- hexagonal PuAl3 (space group P63/mmc, no. 194): r2SCAN plutonium 6d density of states at the Fermi energy per eV per plutonium atom 0.38, plutonium 5f density of states at the Fermi energy per eV per plutonium atom 2.18, aluminum 3p density of states at the Fermi energy per eV per aluminum atom 0.17
- orthorhombic Sr3In7Ga2 (space group Cmmm, no. 65): r2SCAN strontium 4d density of states at the Fermi energy per eV per strontium atom 0.42, indium 5s density of states at the Fermi energy per eV per indium atom 0.088, indium 5p density of states at the Fermi energy per eV per indium atom 0.34, gallium 4s density of states at the Fermi energy per eV per gallium atom 0.033, gallium 4p density of states at the Fermi energy per eV per gallium atom 0.25